DFT-r2SCAN predicts that Fe2IrZn (P4/mmm) has a reflectivity (450 nm) of 57 %, a reflectivity (550 nm) of 62 %, a reflectivity (633 nm) of 66 % and a reflectivity (650 nm) of 66 %.

r2SCAN+rVV10 predicts that V(110) deposited on RuO2(110) (remark: this method failed its lab check) has a work of separation (WoS) of 5.69 J m⁻², a work of adhesion Wad (at most 2γ_metal) of 5.69 J m⁻² and a contact angle θ of 19 °.

r2SCAN+D4 gives the (11-20) face of rhombohedral barium gold oxide (BaAuO2) (R-3m, No. 166) (film thickness 8.4 Å) a near-Fermi-level density of states (DOS, window half-width ≈ 0.2 eV) of 1.643 states/eV per atom.

DFT-HSE06 gives Al3Na4Ge3O12Br sodalite an optical permittivity ε_opt of 2.31, an optical index n of 1.52, a birefringence magnitude of 0.000, a sub-bandgap reflectance of 0.043 and an electronic polarizability of 27.3 Å³ per formula unit.